- Ga0.625Al0.375As/GaP0.25As0.75 heterojunction, strained to GaAs (001): HSE06 + SOC electron barrier from the first layer into the second layer -0.159 eV, hole barrier from the first layer into the second layer -0.147 eV, calculated bandgap of the first layer 1.812 eV, calculated bandgap of the second layer 1.506 eV
- Sn0.03125Si0.96875/Ge0.75Si0.25 heterojunction, strained to Ge0.75Si0.25 (001): HSE06 + SOC electron barrier from the first layer into the second layer 0.623 eV, hole barrier from the first layer into the second layer -0.357 eV, calculated bandgap of the first layer 0.659 eV, calculated bandgap of the second layer 0.925 eV
- In0.3125Ga0.6875P/Al0.9375Ga0.0625As on In0.3125Ga0.6875P(001): HSE06 + SOC electron barrier from the first layer into the second layer -0.272 eV, hole barrier from the first layer into the second layer -0.019 eV, calculated bandgap of the first layer 2.141 eV, calculated bandgap of the second layer 1.850 eV
- Hg0.6875Mg0.3125Se/ZnTe on ZnTe(110): HSE06 + SOC electron barrier from the first layer into the second layer 1.775 eV, hole barrier from the first layer into the second layer -0.505 eV, calculated bandgap of the first layer 0.719 eV, calculated bandgap of the second layer 1.989 eV
- Ga0.75In0.25Sb/AlSb heterojunction, strained to In0.125Al0.875Sb (001): HSE06 + SOC electron barrier from the first layer into the second layer 0.676 eV, hole barrier from the first layer into the second layer 0.464 eV, calculated bandgap of the first layer 0.323 eV, calculated bandgap of the second layer 1.46 eV
- In0.6875Al0.125Ga0.1875As0.1875P0.8125/In0.4375Al0.1875Ga0.375As0.375P0.625 heterojunction, strained to InP (001): HSE06 + SOC electron barrier from the first layer into the second layer 0.0802 eV, hole barrier from the first layer into the second layer -0.123 eV, calculated bandgap of the first layer 1.39 eV, calculated bandgap of the second layer 1.35 eV
- AlSb0.375As0.625/In0.3125Al0.6875As0.9375Sb0.0625 heterojunction, strained to InP (001): HSE06 + SOC electron barrier from the first layer into the second layer -0.102 eV, hole barrier from the first layer into the second layer 0.163 eV, calculated bandgap of the first layer 1.523 eV, calculated bandgap of the second layer 1.584 eV
- In0.375Al0.5Ga0.125As/Al0.0625Ga0.9375As0.1875P0.8125 heterojunction, strained to GaAs (001): HSE06 + SOC electron barrier from the first layer into the second layer -0.0558 eV, hole barrier from the first layer into the second layer 0.129 eV, calculated bandgap of the first layer 1.58 eV, calculated bandgap of the second layer 1.66 eV